Calculated properties

trigonal indium sulfide; r²SCAN+rVV10; net spin moment 0.00 μ_B/atom
scandium oxyfluoride (ScOF) (space group R-3m); r²SCAN+D4; net spin moment 0.00 μ_B/atom
As2Mn2Zn (space group P42/nmc); DFT (r2SCAN); net spin moment 0.00 μ_B/atom
CuScTe2 (space group P3m1); DFT (r2SCAN); net spin moment 0.00 μ_B/atom